Calculated properties

Crystal & Space group & System & Functional & Result \\
\hline
IrOs2O6 & P42/mnm & - & DFT-PBEsol & magnetic moment 0.00 Bohr magnetons per atom \\
NiNa$_{2}$Mn$_{2}$O$_{6}$ & #146 & on the lattice of NiAg2Mn2O6 & DFT-PBEsol & largest local magnetic moment (spin contribution) 2.698 μ_B \\